formula  space group  case  theory  result  experiment
Zr3CuAu2Al3  P-62m, hexagonal  -  DFT-r2SCAN  energy above hull 3 meV/atom; cohesive energy 4.90 eV/atom; states at Fermi level 0.37 per eV per atom; unenhanced Sommerfeld coefficient 7.83 mJ/(mol K²); density 8.36 g/cm³; formation energy with spin-orbit coupling -0.646 eV/atom  -
ScHfTi2Sb2  I4mm, tetragonal  -  PBEsol+DMFT  electronic heat capacity coefficient γ 14.694 mJ/(mol K²)  -
Y2CoB10  Pbam  -  DFT-r2SCAN  energy above hull 0.0 meV/atom; cohesive energy 6.33 eV/atom; states at Fermi level 0.18 per eV per atom; unenhanced Sommerfeld coefficient 5.6 mJ/(mol K²); density 4.53 g/cm³  -
Ag3VSe2S2  Cmm2  -  r2SCAN+rVV10  vibrational entropy (50 K) 63.2 J/(mol K); vibrational entropy (100 K) 130.4 J/(mol K); vibrational entropy (200 K) 233.6 J/(mol K); vibrational entropy (298 K) 304.8 J/(mol K); vibrational entropy (600 K) 438.4 J/(mol K); vibrational entropy (1000 K) 539.2 J/(mol K)  -
Zr2Ti2GeSi  P4mm, tetragonal  -  PBEsol+DMFT  electronic heat capacity coefficient γ 16.044 mJ/(mol K²)  -
CuAlTe2  Pm, monoclinic  -  r2SCAN+rVV10  isochoric heat capacity (50 K) 44.4 J/(mol K); isochoric heat capacity (100 K) 70.0 J/(mol K); isochoric heat capacity (200 K) 88.8 J/(mol K); isochoric heat capacity (298 K) 94.4 J/(mol K); isochoric heat capacity (600 K) 98.4 J/(mol K); isochoric heat capacity (1000 K) 99.2 J/(mol K)  -
VMo2Rh9  P4/mmm, tetragonal  -  DFT-r2SCAN  energy above hull 41 meV/atom; cohesive energy 5.68 eV/atom; states at Fermi level 0.68 per eV per atom; unenhanced Sommerfeld coefficient 19.3 mJ/(mol K²); density 11.68 g/cm³  -
LiGaI3  P21/m  -  r2SCAN+rVV10  isochoric heat capacity (50 K) 66.0 J/(mol K); isochoric heat capacity (100 K) 97.0 J/(mol K); isochoric heat capacity (200 K) 116.0 J/(mol K); isochoric heat capacity (298 K) 120.5 J/(mol K); isochoric heat capacity (600 K) 123.5 J/(mol K); isochoric heat capacity (1000 K) 124.5 J/(mol K)  -
PdSeO3  C2/m  -  r2SCAN+rVV10  isochoric heat capacity (50 K) 20.5 J/(mol K); isochoric heat capacity (100 K) 45.0 J/(mol K); isochoric heat capacity (200 K) 76.0 J/(mol K); isochoric heat capacity (298 K) 94.0 J/(mol K); isochoric heat capacity (600 K) 114.5 J/(mol K); isochoric heat capacity (1000 K) 121.0 J/(mol K)  -
Na5C8S2  Imm2, orthorhombic  -  a learned potential, harmonic, on a structure that the potential relaxed and DFT didn't  ratio of the lowest phonon gap's upper edge to its lower (1 if there is no gap) by a learned potential 1; zero-point energy by a learned potential 100.7 meV per atom; vibrational entropy at 298 K by a learned potential 286 J/(mol K)  -
YMgNi2Ge2  P-3m1  -  DFT-r2SCAN  energy above hull 10 meV/atom; cohesive energy 4.43 eV/atom; states at Fermi level 0.49 per eV per atom; unenhanced Sommerfeld coefficient 6.90 mJ/(mol K²); density 6.38 g/cm³  -
rock-salt ScP  -  -  PET-OMAD-S (machine-learned potential)  mean linear thermal expansion coefficient at 300 K 11.67 10⁻⁶/K; mean Grüneisen parameter at 300 K 1.709; heat capacity at constant pressure at 300 K 44.88 J/(mol K); entropy at 298.15 K 46.30 J/(mol K)  -
Tb6FeBi2  P-62m, hexagonal  -  r2SCAN+rVV10  states at Fermi level 0.59 per eV per atom; unenhanced Sommerfeld coefficient 12.60 mJ/(mol K²); density 9.45 g/cm³; net moment without 4f moments 0.00 μB per formula unit  -
ZrRuCo4  F-43m, cubic  -  PBEsol+DMFT  electronic heat capacity coefficient γ 78.30 mJ/(mol K²)  -
Y2Fe17C3  R-3m, rhombohedral  -  DFT-r2SCAN  energy above hull 49 meV/atom; cohesive energy 5.07 eV/atom; states at Fermi level 0.52 per eV per atom; unenhanced Sommerfeld coefficient 26.8 mJ/(mol K²); density 7.03 g/cm³  -
Mo2Cr4Ga3C3  C2/c  -  DFT-r2SCAN  energy above hull 19 meV/atom; cohesive energy 4.82 eV/atom; states at Fermi level 0.52 per eV per atom; unenhanced Sommerfeld coefficient 14.6 mJ/(mol K²); density 7.44 g/cm³  -
TaPd  P4/mmm, tetragonal  -  DFT-PBEsol  lowest optical phonon at the zone centre (negative if imaginary) 129.8 cm⁻¹; mean linear thermal expansion coefficient at 300 K 8.116 10⁻⁶/K; mean Grüneisen parameter at 300 K 2.180; heat capacity at constant pressure at 300 K 49.68 J/(mol K); entropy at 298.15 K 74.12 J/(mol K)  -
Ca4Rh2CuZn  P-6m2  -  r2SCAN+rVV10  energy above hull 74 meV/atom; cohesive energy 3.56 eV/atom; states at Fermi level 0.66 per eV per atom; unenhanced Sommerfeld coefficient 12.48 mJ/(mol K²); density 3.76 g/cm³  -
Y3Al2Sn2  Immm, orthorhombic  -  DFT-r2SCAN  energy above hull 58 meV/atom; cohesive energy 4.40 eV/atom; states at Fermi level 0.59 per eV per atom; unenhanced Sommerfeld coefficient 9.80 mJ/(mol K²); density 5.21 g/cm³; formation energy with spin-orbit coupling -0.680 eV/atom  -
TiSe2  R3m, rhombohedral  -  PBEsol+DMFT  electronic heat capacity coefficient γ 1.482 mJ/(mol K²)  -
TiCoNiIr  Pmmm, orthorhombic  -  DFT-r2SCAN  energy above hull 27 meV/atom; cohesive energy 5.81 eV/atom; states at Fermi level 0.48 per eV per atom; unenhanced Sommerfeld coefficient 4.56 mJ/(mol K²); density 11.78 g/cm³; formation energy with spin-orbit coupling -0.510 eV/atom  -
Rh2PtZn8  Immm, orthorhombic  -  DFT-r2SCAN  energy above hull 62 meV/atom; cohesive energy 2.94 eV/atom; states at Fermi level 0.29 per eV per atom; unenhanced Sommerfeld coefficient 7.6 mJ/(mol K²); density 9.84 g/cm³; formation energy with spin-orbit coupling -0.354 eV/atom  -
Nb2V2C3  C2/m, monoclinic  -  DFT-r2SCAN  vibrational entropy (50 K) 3.5 J/(mol K); vibrational entropy (100 K) 21.0 J/(mol K); vibrational entropy (200 K) 68.6 J/(mol K); vibrational entropy (298 K) 112.7 J/(mol K); vibrational entropy (600 K) 213.5 J/(mol K); vibrational entropy (1000 K) 297.5 J/(mol K)  -
wurtzite AlAs  -  -  DFT-r2SCAN  vibrational entropy (50 K) 4.4 J/(mol K); vibrational entropy (100 K) 15.4 J/(mol K); vibrational entropy (200 K) 36.8 J/(mol K); vibrational entropy (298 K) 53.4 J/(mol K); vibrational entropy (600 K) 85.8 J/(mol K); vibrational entropy (1000 K) 110.8 J/(mol K)  AlAs (cubic, F-43m): standard entropy 60.2 J/(mol K) (298 K)
Cu2Ni  Cmcm  -  PBEsol+DMFT  electronic heat capacity coefficient γ 4.740 mJ/(mol K²)  -
PdCuO2  C2/m, monoclinic  -  PBEsol+DMFT  electronic heat capacity coefficient γ 2.140 mJ/(mol K²)  -
TiTe3  P21/m, monoclinic  -  r2SCAN+rVV10  energy above hull 40 meV/atom; cohesive energy 3.69 eV/atom; states at Fermi level 0.34 per eV per atom; unenhanced Sommerfeld coefficient 3.20 mJ/(mol K²); density 6.56 g/cm³; formation energy with spin-orbit coupling -0.581 eV/atom  -
ScVFe2  P4/mmm, tetragonal  -  DFT-r2SCAN  energy above hull 126 meV/atom; cohesive energy 4.51 eV/atom; states at Fermi level 0.81 per eV per atom; unenhanced Sommerfeld coefficient 7.64 mJ/(mol K²); density 5.92 g/cm³  -
Y2Cu5Ga3  Ibam, orthorhombic  -  DFT-r2SCAN  energy above hull 46 meV/atom; cohesive energy 4.01 eV/atom; states at Fermi level 0.49 per eV per atom; unenhanced Sommerfeld coefficient 11.6 mJ/(mol K²); density 7.07 g/cm³  -
Ti2Al3  Fdd2, orthorhombic  -  DFT-r2SCAN  energy above hull 44 meV/atom; cohesive energy 4.45 eV/atom; states at Fermi level 0.50 per eV per atom; unenhanced Sommerfeld coefficient 5.85 mJ/(mol K²); density 3.67 g/cm³  -
Mn3B4  Immm, orthorhombic  +2% biaxial strain in (010), no Poisson relaxation  PBEsol+DMFT  electronic heat capacity coefficient γ 80.64 mJ/(mol K²)  -
LaAg4Ga2  Cmmm, orthorhombic  -  DFT-r2SCAN  energy above hull 36 meV/atom; cohesive energy 3.33 eV/atom; states at Fermi level 0.45 per eV per atom; unenhanced Sommerfeld coefficient 7.49 mJ/(mol K²); density 8.40 g/cm³  -